Computed values

[r2SCAN meta-GGA] Hf2Mn4AuGa2C3 [Cmcm, orthorhombic]: volume of the unit cell (Z = 4) = 619.7 Å³
[r2SCAN+rVV10] NbHgI4 [C2/m, monoclinic]: volume of the unit cell = 440.8 Å³, number of atoms in the cell = 12
[r2SCAN meta-GGA] FePd [R-3m, rhombohedral]: volume of the unit cell (hexagonal axes) = 165.6 Å³, number of atoms in the cell = 12
[DFT (PBE)] Ni [Fm-3m, cubic]: volume of the unit cell (4 atoms) = 43.43 Å³, volume per atom = 10.86 Å³
[rev-vdW-DF2] Ge3PbC4 [P3m1, trigonal]: volume of the unit cell (Z = 1) = 134.4 Å³
[DFT-LDA] Sn2ScTaO6 [Pmm2, orthorhombic]: volume of the unit cell = 130.8 Å³, number of formula units Z = 1
[r2SCAN+rVV10] PtNi7Si8 [Cm, monoclinic]: volume of the unit cell = 392.2 Å³, number of atoms in the cell = 32, volume per atom = 12.26 Å³
[DFT (PBEsol)] CuAgSb2S4 [Pmn21]: volume of the unit cell = 339.9 Å³, number of atoms in the cell = 16